First-principles data

| compound | space group | method | remark | result |
|---|---|---|---|---|
| FeMoO4 | F-43m | DFT (r2SCAN) | - | total magnetic moment 4.00 μB per formula unit |
| Ba$_2$Cr$_2$N$_5$ | R-3m | DFT (r2SCAN) | the magnetic order is undecided | magnetic moment 0.57 μB/formula unit |
| Fe$_2$Co$_3$Ni$_3$B$_4$ | Amm2 | DFT (r2SCAN) | another spin order may be lower | total magnetic moment 9.43 μB per formula unit |
| Rb$_2$CuAsSe$_4$ | I-4 | hybrid DFT (HSE06) | - | total magnetic moment 0.00 μB per formula unit |
| Na2PbUS4 | P2/m | DFT (r2SCAN) | - | magnetic moment per formula unit 0.00 μB |
| W$_2$ReAlSi$_5$ | I4mm | DFT (r2SCAN) | - | net magnetic moment 0.00 μB/formula unit |
| Zr3Ni2Zn | Fd-3m | DFT-PBE | - | magnetic moment 0.00 μB/formula unit |
| ZrNb$_2$H$_4$ | I4$_1$/a | DFT (r2SCAN) | - | total spin moment per formula unit 0.00 μB |
| CaTm2Ge4O12 | Cmme | hybrid DFT (HSE06) | 4f moments left out | total magnetic moment 0.00 μB/formula unit |
| MnP-type IrSi | - | DFT-PBEsol | - | total spin moment 0.00 μB per formula unit |
| InCl | Fm-3m | r2SCAN+rVV10 | - | total magnetic moment 0.00 μB/formula unit |
| Pd$_4$GeSb | Pnma | DFT (r2SCAN) | - | magnetic moment 0.00 μB per formula unit |
| Ca4Zr3W4C8 | C2/m | DFT (r2SCAN) | the magnetic order is undecided | magnetic moment 2.31 μB/formula unit |
| BaSiN$_2$ | Cmce | DFT (r2SCAN) | - | total spin moment 0.00 μB/formula unit |
| Y$_8$P$_3$S$_4$ | C2/m | DFT (r2SCAN) | - | magnetic moment 0.00 μB/formula unit |
| Mg$_2$VO$_3$ | P-3m1 | r2SCAN+U+rVV10 | - | magnetic moment 0.00 μB/formula unit |